CaCdO2 (Pnma, No. 62) by r²SCAN → M_tot per f.u. 0.00 μB
AgInGeSe4 (I-4, No. 82) by r²SCAN+rVV10 → M_tot per f.u. 0.00 μB